Computed values

With PBE+D3, we obtain for AlLi (P-6m2) a unit-cell volume of 30.64 Å³ and a number of formula units Z of 1.

With r2SCAN, we obtain for Nb10Ge7 (P-31m) a cell volume of 284.4 Å³ and a number of formula units Z of 1.

Calculations on Pd$_4$Ni (Immm, #71) with r2SCAN yield a conventional cell volume (10 atoms) of 142.7 Å³.

Calculations on Mg$_3$LuSc$_2$N$_3$O$_3$ (C2/m, #12) with r2SCAN yield a volume of the conventional unit cell (24 atoms) of 264.0 Å³.

With HSE06+D3, we obtain for wurtzite aluminum arsenide (P6$_3$mc, #186) a volume of the conventional unit cell of 88.56 Å³, a number of formula units Z of 2 and a volume per atom of 22.14 Å³.

With r2SCAN+U, we obtain for Rb2Li5TlCo6W4O22 (P3) a cell volume V of 608.0 Å³ and a number of atoms in the cell of 40.

With PET-OMAD-S (machine-learned potential), we obtain for SrZn$_2$N$_2$ (P$\bar{3}$m1, #164) a unit-cell volume of 65.81 Å³ and a number of atoms in the cell of 5.

With BEEF-vdW, we obtain for HfZrSn (P4/nmm, #129) a volume of the unit cell (6 atoms) of 137.9 Å³.